Simulation summary

compound	symmetry	functional	result
In3GaB2P6	P3m1	PET-OMat-S+D3(BJ) (machine-learned potential)	lowest optical phonon at the zone centre (negative if imaginary) 30.09 cm⁻¹
Eu$_2$(CN$_2$)F$_2$	P$\bar{3}$m1, #164	r2SCAN+U	mean spins with what they induce (Eu) 6.99 μB
Al$_4$P$_2$AsSb	R3m, #160	r2SCAN+D3(BJ)	volume 23 Å³ per atom
CuF$_3$	P6$_3$22, #182	hybrid DFT (HSE06)	computed least direct gap 3.69 eV